Crystal & Symmetry & Case & Functional & Maximum first-shell Ge–neighbour separation r_max [angstrom] & out-of-plane strain ε⊥ for the (100) orientation [%] \\
\hline
Zr3Ge4 & Cmcm & +1% biaxial strain in the (100) plane & r²SCAN & 3.007 & -0.816 \\